Simulation summary

## BiNaP<sub>4</sub>O<sub>12</sub> (space group P2<sub>1</sub>/c, no. 14)
r2SCAN shifted to the HSE06 gap results
refractive index along the b axis at 589 nm: 1.68
refractive index at 589 nm in a direction 4° from the a axis: 1.70
refractive index (589 nm, nearly ⊥ ab plane): 1.73

## CH<sub>10</sub>Cl<sub>3</sub>MnNO<sub>2</sub> (space group P2<sub>1</sub>/c, no. 14)
HSE06 results
calculated VBM–CBM gap: 5.65 eV